DFT results

AgMn2InTe4 [I-42m, No. 121] | r²SCAN+rVV10 | largest spin moment within a sphere 4.32 μB | mean spin splitting in the top 1 eV of filled states 0.028 eV | mean spin splitting in the bottom 1 eV of empty states 0.010 eV | best other order less best altermagnet 5.9 meV per magnetic atom
FrMgSb [P4/nmm] | r²SCAN+rVV10 | volume 37 Å³/atom
Li2CdSiS4 [Pmn21], Ag on Cd's site | r²SCAN with HSE06 band edges (remark: further charges may be stable) | unpaired electrons (charge 0) 1 | unpaired electrons (charge -1) 0.00
Ru5Si3 (110)/TaN (10-11) [P-6m2] interface | r²SCAN+rVV10 | work of separation 5.07 J/m² | shortest distance across 2.13 Å | contact potential 0.436 eV
CaY2Zn4Si4 [Immm, No. 71] | DFT-r2SCAN | unscreened plasma energy of free electrons 3.38 eV | least unscreened plasma energy over polarisations 2.91 eV | lowest plasmon 14.82 eV | sunlight absorbed by an opaque piece 50 % | daylight through a 10 nm film 23 % | width of hyperbolic range 0.00 eV
Ca4Ni3C5 [C2/m, No. 12], n-type conduction | HSE06 + SOC | Seebeck coefficient at 900 K (doping 1e+18 per cm³) -16 μV/K | Seebeck coefficient at 900 K (doping 1e+19 per cm³) -16 μV/K | Seebeck coefficient at 900 K (doping 1e+20 per cm³) -18 μV/K | Seebeck coefficient at 900 K (doping 1e+21 per cm³) -34 μV/K
LaAgSi [I-4m2, No. 119] | DFT-r2SCAN | resistivity at 300 K 109 μΩ cm
AgAuTe2 [Immm] | r²SCAN+rVV10 | states at the Fermi level per eV per atom of its element (Ag 4d) 0.070 | states at the Fermi level per eV per atom of its element (Au 5d) 0.10 | states at the Fermi level per eV per atom of its element (Te 5s) 0.014 | states at the Fermi level per eV per atom of its element (Te 5p) 0.39
cubic ZnS (110)/RbLuS2 (0001) interface | r²SCAN+rVV10 | work of separation 0.18 J/m² | shortest distance across 3.58 Å | interface dipole 1.66 eV
Li2FeV(PO4)2(OH)2 [P-1] | r²SCAN+U | field gradient Vzz (V) 8.13 ×10²¹ V/m² | field gradient's asymmetry (V) 0.68 | quadrupole coupling size (V) 10.2 MHz | highest NQR line (V) 2.08 MHz | field gradient Vzz (H) 3.56 ×10²¹ V/m² | field gradient's asymmetry (H) 0.06
SrGa2O4 [P2_1/c, No. 14], vacant oxygen site, crystallographic site 4e at (0.45, 0.14, 0.47), synthesis conditions most favoring the defect | r²SCAN with HSE06 band edges (remark: further charges may be stable) | formation energy with Fermi level at valence band top (charge +2) -4.49 eV | formation energy with Fermi level at valence band top (charge +1) -1.90 eV | formation energy with Fermi level at valence band top (charge 0) 0.00 eV
La5Cu5O13 [P4/m, No. 83] | DFT-r2SCAN | magnetic moment 0.0 μB/atom
ordered AlSb0.5P0.5 [P-4m2, No. 115], T = 600 K | r²SCAN+rVV10 | cubic forces at classical thermal displacements percent of harmonic 24 | four phonon percent of heat carrying phonons scattering 20 | tunnelling percent of conductivity 0.00
Ti2Rh4Zn3 [P-3m1, No. 164] | DFT-r2SCAN | volume 14 Å³/atom
CaAt2 [P-3m1, No. 164] | HSE06+D3 | computed band gap 3.9 eV
Bi3IrS6 [P2_1/m, No. 11] | r²SCAN+rVV10 | electron mass within layers 0.75 m_e | electron density of states mass 2.2 m_e | effective density of conduction states at 300 K 8e+19 per cm³ | distance to the next conduction band 0.06 eV | hole mass 1.1 m_e | hole mass within layers 1.0 m_e
C8H11NO7 [P-1] | r²SCAN+rVV10 | computed band gap 1.9 eV
ScAu2Si [Cmcm] | DFT-r2SCAN | mean interband ε2 from 800 to 2500 nm 18
TaPd9Al2 [P4/mmm, No. 123] | DFT-r2SCAN (remark: metallic, and in good metals electrons carry most of the heat) | bulk over shear modulus 2.52 | longitudinal sound speed 5.12 km/s | transverse sound speed 2.61 km/s | mean sound speed 2.92 km/s | Debye temperature 354 K | minimum lattice thermal conductivity 0.96 W/(m K)
ScSeS [P-1, No. 2], (100) surface plane, film thickness 7.4 Å | DFT-PBEsol | computed band gap 0.3 eV
Nd4N2S3 [C2/m, No. 12] | DFT-r2SCAN | electron mass (along b) 0.47 m_e | electron mass (at 8° from a) 2.1 m_e | electron mass (at 8° from the normal to the ab plane) 6.5 m_e
NSe2 [P1] | r²SCAN+rVV10 (remark: without LO-TO splitting) | highest zone-center phonon 2392 cm-1
Ca3Pd2Ag [P4/mmm, No. 123] | DFT-r2SCAN | volume 23 Å³/atom
AgZn(SO4)2 [C2/m, No. 12] | DFT-r2SCAN | electron mass (at 4° from the normal to the bc plane) 2.3 m_e | electron mass (along b) 3.3 m_e | electron mass (at 4° from c) 18 m_e
Nb2GaC MAX phase, under biaxial strain of +0.8% in the (10-10) plane | DFT-r2SCAN | density of states within about 0.2 eV of the Fermi level 0.422 states/eV per atom | energy relative to the unstrained cell 1.942 meV/atom | mean in-plane stress, positive in tension 2.742 GPa
Ca2YbAsCl3 [P4/mmm, No. 123] | r²SCAN+rVV10 | nearest neighbours (Ca–Cl) 2.84 Å | nearest neighbours (Yb–As) 2.84 Å
NiTe [R3m], (11-20) surface, 10.3 Å film | DFT-PBEsol | work function 4.7 eV
CoAl3 [C2/m, No. 12] | DFT-r2SCAN | electrons per atom (filled shells, Co 3d) 8.1 | band centre from the Fermi level (filled shells, Co 3d) -1.93 eV | electrons per atom (filled shells, Al 3p) 2.2 | band centre from the Fermi level (filled shells, Al 3p) -4.04 eV
NaAlPo2 [I4/mcm] | r²SCAN+rVV10 | hole mass (in the ab plane) 0.38 m_e | hole mass (along c) 1.3 m_e
Fr2MoCl6 [Fm-3m, No. 225] | r²SCAN+U+rVV10 | magnetic moment 0.2 μB/atom
spinel ZnCo2O4 | MS2 | formation energy -1.6 eV/atom
Cs2SrCdBi2 [P-4m2, No. 115] | PBEsol+D3 | formation energy -0.6 eV/atom